Simulation summary

Compound, Symmetry, Functional, Result
Cd3Se2Te, P3m1, sX-LDA, volume of the unit cell 178.7 Å³; number of formula units Z 1
magnesium tin selenide (MgSn2Se3), #71, DFT-r2SCAN, volume of the unit cell (12 atoms) 304.2 Å³
orthorhombic ScRuSi, -, DFT-r2SCAN, volume of the unit cell 191.4 Å³; number of atoms in the cell 12
Li-Mg-Hg-Bi compound LiMgHgBi, #216, DFT-PBEsol, volume of the unit cell 354.2 Å³; number of atoms in the cell 16
Hg2SnGeP4, #82, HSE03, volume of the unit cell 383.1 Å³; number of formula units Z 2
Ru-Rh compound RuRh3, #194, DFT-PBEsol, volume of the unit cell (8 atoms) 107.8 Å³
MnGa2SiO6, P-6m2, DFT-PBEsol, volume of the unit cell 104.5 Å³; number of atoms in the cell 10; volume per atom 10.45 Å³
K2ZnSiTe4, #5, DFT-r2SCAN, volume of the unit cell (16 atoms) 578.6 Å³; volume per atom 36.16 Å³
V2P5O16, #13, DFT-r2SCAN, volume of the unit cell (Z = 2) 636.6 Å³; volume per atom 13.84 Å³
Ti-Mo-Al compound TiMoAl2, #47, TPSS, volume of the unit cell (Z = 1) 61.79 Å³
copper aluminum chloride (CuAlCl4), #82, DFT-r2SCAN, volume of the unit cell (Z = 2) 298.5 Å³
nickel aluminum germanide (NiAlGe2), #164, DFT-r2SCAN, volume of the unit cell (80 atoms) 1397 Å³; volume per atom 17.46 Å³
Li4CoFeS4, Cm, DFT-r2SCAN, volume of the unit cell (Z = 2) 321.6 Å³
double perovskite Ba2MgWO6, #225, PBE+D3, volume of the unit cell (40 atoms) 534.0 Å³
potassium nickel germanide (KNi10Ge5), #83, DFT-r2SCAN, volume of the unit cell (Z = 4) 867.8 Å³
RbCu2I2Br, Cmcm, r2SCAN+rVV10, volume of the unit cell (24 atoms) 761.5 Å³; volume per atom 31.73 Å³
ZnSnSbP, Cc, DFT-r2SCAN, volume of the unit cell (16 atoms) 426.8 Å³
Re-Ni-Bi compound ReNiBi, #216, DFT-PBEsol, volume of the unit cell 219.2 Å³; number of formula units Z 4; volume per atom 18.27 Å³
In4PAs2Sb, #115, GFN1-xTB (tight binding), volume of the unit cell 233.3 Å³; number of atoms in the cell 8; volume per atom 29.16 Å³
barium thallium arsenide (BaTl2As2), #166, DFT-r2SCAN, "volume of the unit cell (hexagonal axes, 15 atoms) 481.7 Å³"
Zn2SeTe, #8, DFT-PBE, volume of the unit cell 421.3 Å³; number of atoms in the cell 16; volume per atom 26.33 Å³
Sm3Ta2N6, I4/mmm, DFT-r2SCAN, volume of the unit cell 314.2 Å³; number of formula units Z 2; volume per atom 14.28 Å³
lithium iron oxide (LiFe5O8), #1, DFT-r2SCAN, volume of the unit cell (Z = 1) 184.9 Å³
Gd2Ru2O7, Fd-3m, DFT-r2SCAN, volume of the unit cell (Z = 8) 1072 Å³
Ho2HfV2Ga6, Pmmn, DFT-PBE, volume of the unit cell 403.7 Å³; number of formula units Z 2
In3Al2BAs6, #8, DFT-r2SCAN, volume of the unit cell (24 atoms) 572.6 Å³
CsAl(OH)4, #85, DFT-PBE, volume of the unit cell (Z = 2) 273.0 Å³; volume per atom 13.65 Å³
TaTeO5, #1, DFT-r2SCAN, volume of the unit cell 173.7 Å³; number of atoms in the cell 14
TiSiO4, #216, DFT (LDA), volume of the unit cell (24 atoms) 482.2 Å³
AuSbSn, F-43m, DFT-HSE06, volume of the unit cell 311.6 Å³; number of formula units Z 4; volume per atom 25.96 Å³
Ga2BAlN3As, #6, r2SCAN-L, volume of the unit cell 95.59 Å³; number of formula units Z 1
barium copper iron oxide (BaCuFeO3), #46, r2SCAN+U, volume of the unit cell 843.4 Å³; number of formula units Z 8